Computed values

1. BaGa2GeSe6 (P1), holes: r2SCAN + spin-orbit coupling Seebeck coefficient at 300 K (doping 1e+18 per cm³) 551 μV/K, Seebeck coefficient at 300 K (doping 1e+19 per cm³) 358 μV/K, Seebeck coefficient at 300 K (doping 1e+20 per cm³) 200 μV/K, Seebeck coefficient at 300 K (doping 1e+21 per cm³) 93 μV/K
2. Bi4 Mg5 Sr1 (P-3m1), electron transport: r2SCAN + spin-orbit coupling (remark: The undoped crystal's own electrons and holes change the coefficient by 10 μV/K or more up to 10¹⁹ per cm³ at 300 K, up to 10²⁰ at 600 K and up to 10²⁰ at 900 K, and the second set's often at heavier doping and lower temperature too. Those values hang on the gap, and on giving electrons and holes the same relaxation time. r2SCAN usually makes a gap too narrow. HSE06 gives these bands no gap) Seebeck coefficient at 300 K (doping 1e+18 per cm³) -114 μV/K, Seebeck coefficient at 300 K (doping 1e+19 per cm³) -261 μV/K, Seebeck coefficient at 300 K (doping 1e+20 per cm³) -132 μV/K, Seebeck coefficient at 300 K (doping 1e+21 per cm³) -19 μV/K
3. Al2 O8 Si2 Sr1 (C2/c), electron transport: r2SCAN + spin-orbit coupling Seebeck coefficient at 300 K (doping 1e+18 per cm³) -396 μV/K, Seebeck coefficient at 300 K (doping 1e+19 per cm³) -206 μV/K, Seebeck coefficient at 300 K (doping 1e+20 per cm³) -64 μV/K
4. double perovskite LiLa<sub>2</sub>SbO<sub>6</sub>, free holes: HSE06 + spin-orbit coupling Seebeck coefficient at 300 K (doping 1e+18 per cm³) 714 μV/K, Seebeck coefficient at 300 K (doping 1e+19 per cm³) 516 μV/K, Seebeck coefficient at 300 K (doping 1e+20 per cm³) 328 μV/K, Seebeck coefficient at 300 K (doping 1e+21 per cm³) 165 μV/K
5. tetragonal BaC<sub>2</sub>, electron transport: HSE06 + spin-orbit coupling Seebeck coefficient at 300 K (doping 1e+18 per cm³) -481 μV/K, Seebeck coefficient at 300 K (doping 1e+19 per cm³) -285 μV/K, Seebeck coefficient at 300 K (doping 1e+20 per cm³) -113 μV/K, Seebeck coefficient at 300 K (doping 1e+21 per cm³) -28 μV/K
6. NbOF3 (Cmcm), electrons: HSE06 + spin-orbit coupling Seebeck coefficient at 300 K (doping 1e+18 per cm³) -570 μV/K, Seebeck coefficient at 300 K (doping 1e+19 per cm³) -372 μV/K, Seebeck coefficient at 300 K (doping 1e+20 per cm³) -180 μV/K, Seebeck coefficient at 300 K (doping 1e+21 per cm³) -33 μV/K
7. O6 Pb1 Ti2 (C2/m), electron transport: r2SCAN + spin-orbit coupling Seebeck coefficient at 300 K (doping 1e+18 per cm³) -462 μV/K, Seebeck coefficient at 300 K (doping 1e+19 per cm³) -268 μV/K, Seebeck coefficient at 300 K (doping 1e+20 per cm³) -106 μV/K, Seebeck coefficient at 300 K (doping 1e+21 per cm³) -43 μV/K
8. Au1 F4 K1 (I4/mcm), electron transport: HSE06 + spin-orbit coupling Seebeck coefficient at 300 K (doping 1e+18 per cm³) -724 μV/K, Seebeck coefficient at 300 K (doping 1e+19 per cm³) -526 μV/K, Seebeck coefficient at 300 K (doping 1e+20 per cm³) -330 μV/K, Seebeck coefficient at 300 K (doping 1e+21 per cm³) -145 μV/K
9. Lu4 O12 Zr3 (P-1), electron transport: r2SCAN + spin-orbit coupling Seebeck coefficient at 300 K (doping 1e+18 per cm³) -593 μV/K, Seebeck coefficient at 300 K (doping 1e+19 per cm³) -395 μV/K, Seebeck coefficient at 300 K (doping 1e+20 per cm³) -206 μV/K, Seebeck coefficient at 300 K (doping 1e+21 per cm³) -73 μV/K
10. Ba1 F22 Sb2 Xe5 (Fmmm), free holes: HSE06 + spin-orbit coupling (remark: The holes are so heavy that they may hop rather than move in bands, which the calculation assumes) Seebeck coefficient at 300 K (doping 1e+18 per cm³) 684 μV/K, Seebeck coefficient at 300 K (doping 1e+19 per cm³) 486 μV/K, Seebeck coefficient at 300 K (doping 1e+20 per cm³) 286 μV/K, Seebeck coefficient at 300 K (doping 1e+21 per cm³) 72 μV/K
11. CuIn3Sb2Te2 (P-4m2), electrons: r2SCAN + spin-orbit coupling (remark: The undoped crystal's own electrons and holes change the coefficient by 10 μV/K or more up to 10¹⁸ per cm³ at 600 K and up to 10¹⁹ at 900 K, and the second set's often at heavier doping and lower temperature too. Those values hang on the gap, and on giving electrons and holes the same relaxation time. r2SCAN usually makes a gap too narrow) Seebeck coefficient at 300 K (doping 1e+18 per cm³) -76 μV/K, Seebeck coefficient at 300 K (doping 1e+19 per cm³) -65 μV/K
12. I1 N1 Th1 (P4/nmm), free holes: HSE06 + spin-orbit coupling Seebeck coefficient at 300 K (doping 1e+18 per cm³) 415 μV/K, Seebeck coefficient at 300 K (doping 1e+19 per cm³) 225 μV/K, Seebeck coefficient at 300 K (doping 1e+20 per cm³) 83 μV/K, Seebeck coefficient at 300 K (doping 1e+21 per cm³) 64 μV/K
13. Bi2 Ca1 O6 (P-31m), free holes: r2SCAN + spin-orbit coupling (remark: The holes are so heavy that they may hop rather than move in bands, which the calculation assumes) Seebeck coefficient at 300 K (doping 1e+18 per cm³) 777 μV/K, Seebeck coefficient at 300 K (doping 1e+19 per cm³) 579 μV/K, Seebeck coefficient at 300 K (doping 1e+20 per cm³) 382 μV/K, Seebeck coefficient at 300 K (doping 1e+21 per cm³) 194 μV/K
14. CsYMo2O8 (P2/c), electrons: r2SCAN + spin-orbit coupling Seebeck coefficient at 300 K (doping 1e+18 per cm³) -653 μV/K, Seebeck coefficient at 300 K (doping 1e+19 per cm³) -455 μV/K, Seebeck coefficient at 300 K (doping 1e+20 per cm³) -261 μV/K, Seebeck coefficient at 300 K (doping 1e+21 per cm³) -101 μV/K
15. Be1 O4 S1 (I-4), electron transport: r2SCAN + spin-orbit coupling Seebeck coefficient at 300 K (doping 1e+18 per cm³) -426 μV/K, Seebeck coefficient at 300 K (doping 1e+19 per cm³) -234 μV/K, Seebeck coefficient at 300 K (doping 1e+20 per cm³) -80 μV/K
16. Ga1 Hg1 Sb1 Te1 (R3m), free holes: HSE06 + spin-orbit coupling Seebeck coefficient at 300 K (doping 1e+18 per cm³) 125 μV/K, Seebeck coefficient at 300 K (doping 1e+19 per cm³) 127 μV/K, Seebeck coefficient at 300 K (doping 1e+20 per cm³) 62 μV/K
17. tetragonal CaTiO<sub>3</sub> (I4/mcm), free holes: r2SCAN + spin-orbit coupling Seebeck coefficient at 300 K (doping 1e+18 per cm³) 736 μV/K, Seebeck coefficient at 300 K (doping 1e+19 per cm³) 538 μV/K, Seebeck coefficient at 300 K (doping 1e+20 per cm³) 341 μV/K, Seebeck coefficient at 300 K (doping 1e+21 per cm³) 154 μV/K
18. B6 Mg4 O13 (I-43m), free holes: r2SCAN + spin-orbit coupling (remark: The holes are so heavy that they may hop rather than move in bands, which the calculation assumes) Seebeck coefficient at 300 K (doping 1e+18 per cm³) 825 μV/K, Seebeck coefficient at 300 K (doping 1e+19 per cm³) 627 μV/K, Seebeck coefficient at 300 K (doping 1e+20 per cm³) 428 μV/K, Seebeck coefficient at 300 K (doping 1e+21 per cm³) 230 μV/K
19. Bi1 Ca2 Ir1 O8 (Cmmm), electron transport: r2SCAN + spin-orbit coupling (remark: The undoped crystal's own electrons and holes change the coefficient by 10 μV/K or more up to 10¹⁸ per cm³ at 300 K, up to 10²⁰ at 600 K and up to 10²¹ at 900 K, and the second set's often at heavier doping and lower temperature too. Those values, of which some even have their sign reversed, hang on the gap, and on giving electrons and holes the same relaxation time. r2SCAN usually makes a gap too narrow. HSE06 gives these bands a gap of 1.25 eV) Seebeck coefficient at 300 K (doping 1e+18 per cm³) -725 μV/K, Seebeck coefficient at 300 K (doping 1e+19 per cm³) -541 μV/K, Seebeck coefficient at 300 K (doping 1e+20 per cm³) -346 μV/K, Seebeck coefficient at 300 K (doping 1e+21 per cm³) -164 μV/K
20. OsSbSe (P21/c), electrons: r2SCAN + spin-orbit coupling (remark: The undoped crystal's own electrons and holes change the coefficient by 10 μV/K or more up to 10¹⁸ per cm³ at 900 K, and the second set's often at heavier doping and lower temperature too. Those values hang on the gap, and on giving electrons and holes the same relaxation time. r2SCAN usually makes a gap too narrow. HSE06 gives these bands a gap of 1.63 eV) Seebeck coefficient at 300 K (doping 1e+18 per cm³) -659 μV/K, Seebeck coefficient at 300 K (doping 1e+19 per cm³) -462 μV/K, Seebeck coefficient at 300 K (doping 1e+20 per cm³) -283 μV/K, Seebeck coefficient at 300 K (doping 1e+21 per cm³) -143 μV/K
21. Ba6 S2 Se3 Te1 (C2/m), free holes: r2SCAN + spin-orbit coupling Seebeck coefficient at 300 K (doping 1e+18 per cm³) 472 μV/K, Seebeck coefficient at 300 K (doping 1e+19 per cm³) 277 μV/K, Seebeck coefficient at 300 K (doping 1e+20 per cm³) 104 μV/K, Seebeck coefficient at 300 K (doping 1e+21 per cm³) 36 μV/K
22. Ga2 In1 N3 (Cmc2<sub>1</sub>), free holes: r2SCAN + spin-orbit coupling Seebeck coefficient at 300 K (doping 1e+18 per cm³) 615 μV/K, Seebeck coefficient at 300 K (doping 1e+19 per cm³) 418 μV/K, Seebeck coefficient at 300 K (doping 1e+20 per cm³) 229 μV/K, Seebeck coefficient at 300 K (doping 1e+21 per cm³) 80 μV/K
23. Y3In3TiS8 (R-3m), electrons: HSE06 + spin-orbit coupling Seebeck coefficient at 300 K (doping 1e+18 per cm³) -414 μV/K, Seebeck coefficient at 300 K (doping 1e+19 per cm³) -229 μV/K, Seebeck coefficient at 300 K (doping 1e+20 per cm³) -93 μV/K, Seebeck coefficient at 300 K (doping 1e+21 per cm³) -45 μV/K
24. O8 Ti3 Zn2 (C2/m), electron transport: HSE06 + spin-orbit coupling Seebeck coefficient at 300 K (doping 1e+18 per cm³) -560 μV/K, Seebeck coefficient at 300 K (doping 1e+19 per cm³) -363 μV/K, Seebeck coefficient at 300 K (doping 1e+20 per cm³) -179 μV/K, Seebeck coefficient at 300 K (doping 1e+21 per cm³) -59 μV/K
25. Ag2 B2 Hf1 O6 (C2/m), free holes: HSE06 + spin-orbit coupling Seebeck coefficient at 300 K (doping 1e+18 per cm³) 652 μV/K, Seebeck coefficient at 300 K (doping 1e+19 per cm³) 454 μV/K, Seebeck coefficient at 300 K (doping 1e+20 per cm³) 260 μV/K, Seebeck coefficient at 300 K (doping 1e+21 per cm³) 95 μV/K
26. As1 In2 P1 (I-42d), electron transport: r2SCAN + spin-orbit coupling (remark: The undoped crystal's own electrons and holes change the coefficient by 10 μV/K or more up to 10¹⁸ per cm³ at 900 K, and the second set's often at heavier doping and lower temperature too. Those values hang on the gap, and on giving electrons and holes the same relaxation time. r2SCAN usually makes a gap too narrow. HSE06 gives these bands a gap of 0.88 eV) Seebeck coefficient at 300 K (doping 1e+18 per cm³) -128 μV/K, Seebeck coefficient at 300 K (doping 1e+19 per cm³) -41 μV/K
27. P1 Tb1 (Fm-3m), electron transport: DFT-HSE06 Seebeck coefficient at 300 K (doping 1e+18 per cm³) -5 μV/K, Seebeck coefficient at 300 K (doping 1e+19 per cm³) -5 μV/K, Seebeck coefficient at 300 K (doping 1e+20 per cm³) -6 μV/K, Seebeck coefficient at 300 K (doping 1e+21 per cm³) -16 μV/K
28. FeGa3 (P42/mnm), holes: HSE06 + spin-orbit coupling Seebeck coefficient at 300 K (doping 1e+18 per cm³) 595 μV/K, Seebeck coefficient at 300 K (doping 1e+19 per cm³) 397 μV/K, Seebeck coefficient at 300 K (doping 1e+20 per cm³) 207 μV/K, Seebeck coefficient at 300 K (doping 1e+21 per cm³) 64 μV/K
29. Ag3SiP7 (P21/m), holes: HSE06 + spin-orbit coupling Seebeck coefficient at 300 K (doping 1e+18 per cm³) 498 μV/K, Seebeck coefficient at 300 K (doping 1e+19 per cm³) 302 μV/K, Seebeck coefficient at 300 K (doping 1e+20 per cm³) 126 μV/K, Seebeck coefficient at 300 K (doping 1e+21 per cm³) 41 μV/K
30. alpha-Ca<sub>2</sub>P<sub>2</sub>O<sub>7</sub>, electron transport: r2SCAN + spin-orbit coupling Seebeck coefficient at 300 K (doping 1e+18 per cm³) -409 μV/K, Seebeck coefficient at 300 K (doping 1e+19 per cm³) -218 μV/K, Seebeck coefficient at 300 K (doping 1e+20 per cm³) -72 μV/K
31. B1 LaSb, electron transport: r2SCAN + spin-orbit coupling (remark: The undoped crystal's own electrons and holes change the coefficient by 10 μV/K or more up to 10²⁰ per cm³ at 300 K, up to 10²⁰ at 600 K and up to 10²⁰ at 900 K, and the second set's often at heavier doping and lower temperature too. Those values hang on the overlap, and on giving electrons and holes the same relaxation time. r2SCAN can close a real gap. HSE06 gives these bands no gap) Seebeck coefficient at 300 K (doping 1e+18 per cm³) -15 μV/K, Seebeck coefficient at 300 K (doping 1e+19 per cm³) -15 μV/K, Seebeck coefficient at 300 K (doping 1e+20 per cm³) -19 μV/K, Seebeck coefficient at 300 K (doping 1e+21 per cm³) -22 μV/K
32. Ag1 In1 O8 Se2 (C2/m), electron transport: r2SCAN + spin-orbit coupling Seebeck coefficient at 300 K (doping 1e+18 per cm³) -381 μV/K, Seebeck coefficient at 300 K (doping 1e+19 per cm³) -192 μV/K, Seebeck coefficient at 300 K (doping 1e+20 per cm³) -58 μV/K